Crystal & Symmetry & Functional & Remark & Result \\
\hline
trigonal Mg$_3$Nb$_6$O$_{11}$ & P-3m1, no. 164 & r²SCAN & - & unit-cell volume (Z = 1) 236.6 Å³ \\
Sc8Fe2InGa5 & I4/mmm & PET-OMat-S (machine-learned potential) & - & cell volume 591.5 Å³; number of atoms in the cell 32 \\
CaC2-type BaC$_2$ & - & r2SCAN+rVV10 & - & unit cell volume 136.6 Å³; number of formula units Z 2 \\
CaYSe2 & R-3m & r2SCAN+SOC & - & unit cell volume (hexagonal axes) 296.8 Å³; number of atoms in the cell 12; volume per atom 24.73 Å³ \\
orthorhombic CsRbAuBr$_4$ & Pmmm, no. 47 & MACE-MPA-0 (machine-learned potential) & - & unit cell volume (7 atoms) 303.6 Å³ \\
rhombohedral NbV$_2$MoO$_6$ & R3, no. 146 & PBEsol & doubtful & unit-cell volume (hexagonal axes) 308.9 Å³; number of formula units Z 3 \\
rock-salt ZnO & Fm-3m & PBEsol & - & volume of the conventional unit cell (Z = 4) 77.71 Å³ \\
cubic V$_2$Ni$_{21}$C$_6$ & Fm-3m, no. 225 & PBE & - & unit cell volume (Z = 4) 1107 Å³; volume per atom 9.540 Å³ \\
Cr3S4-type Co$_3$Se$_4$ & - & PET-OMat-S (machine-learned potential) & - & unit-cell volume 226.0 Å³; number of formula units Z 2; volume per atom 16.14 Å³ \\
B2 CoAl & Pm-3m & revTPSS & - & unit-cell volume 22.46 Å³; number of formula units Z 1 \\
cubic Dy$_3$InC & Pm-3m, no. 221 & r²SCAN & - & volume of the unit cell (Z = 1) 117.9 Å³; volume per atom 23.58 Å³ \\
tetragonal ZrNb$_4$N$_5$ & I4/mmm, no. 139 & LDA & - & unit-cell volume 212.4 Å³; number of formula units Z 2 \\
Cu3Au-type PdAu$_3$ & - & MACE-MPA-0 (machine-learned potential) & - & volume of the unit cell 69.37 Å³; number of formula units Z 1 \\
rhombohedral YScAsTe & R3m, no. 160 & vdW-DF-C09 & - & unit cell volume (hexagonal axes, 12 atoms) 291.8 Å³ \\
orthorhombic ordered Cd$_{0.4}$Hg$_{0.6}$S$_{0.4}$Te$_{0.6}$ & Imm2, no. 44 & PET-OMat-S (machine-learned potential) & - & cell volume V (20 atoms) 525.8 Å³; volume per atom 26.29 Å³ \\
orthorhombic V$_3$InN & Cmcm, no. 63 & PBEsol & - & cell volume (20 atoms) 262.5 Å³ \\
Fe2AlSi & P4/mmm & PBEsol & - & conventional cell volume (Z = 1) 43.05 Å³ \\
monoclinic Cr$_2$Zr$_2$SiO$_{12}$ & C2/c, no. 15 & r²SCAN & - & cell volume V 1168 Å³; number of formula units Z 4; volume per atom 17.18 Å³ \\
orthorhombic Si$_2$GeP$_4$ & Imma, no. 74 & WC & - & cell volume (28 atoms) 500.9 Å³ \\
tetragonal SnSi$_2$CO$_8$ & P-4m2, no. 115 & PBE+U & - & volume of the unit cell (12 atoms) 209.9 Å³ \\
Co21Ir2B6 & Fm-3m & r²SCAN & - & volume of the unit cell (Z = 4) 1134 Å³ \\
trigonal InGaS & P31m, no. 157 & r2SCAN+rVV10 & - & cell volume (Z = 3) 196.8 Å³ \\
hexagonal HfSe & P6$_3$/mmc, no. 194 & PBE & - & unit-cell volume (Z = 2) 77.68 Å³ \\
CsCl-type MgAu & - & BLYP & - & volume of the conventional unit cell 37.26 Å³; number of formula units Z 1 \\
AlGaPAs & Fmm2 & PET-OMat-S (machine-learned potential) & - & volume of the unit cell 1421 Å³; number of atoms in the cell 64 \\
Y2ZrSiO7 & Cm & MACE-MPA-0 (machine-learned potential) & - & conventional cell volume (Z = 2) 331.6 Å³ \\
rhombohedral Fe(H$_2$PO$_2$)$_3$ & R-3, no. 148 & r2SCAN+rVV10 & - & volume of the unit cell (hexagonal axes) 973.4 Å³; number of atoms in the cell 96 \\
pyrochlore Ca$_2$Os$_2$O$_7$ & - & HSE06 & - & unit-cell volume 1071 Å³; number of formula units Z 8; volume per atom 12.17 Å³ \\
Au2Ge5 & Pmma & r²SCAN & - & cell volume V 301.6 Å³; number of atoms in the cell 14 \\
orthorhombic Ag$_3$PS$_4$ & Pmn2$_1$, no. 31 & r²SCAN & - & unit cell volume (Z = 2) 343.5 Å³ \\
tetragonal VMo$_4$Ir$_5$ & P4/mmm, no. 123 & SevenNet-0 (machine-learned potential) & - & cell volume V (10 atoms) 149.0 Å³; volume per atom 14.90 Å³ \\
orthorhombic Na$_2$SiO$_3$ & Cmc2$_1$, no. 36 & PBEsol & - & unit cell volume 309.1 Å³; number of formula units Z 4; volume per atom 12.88 Å³ \\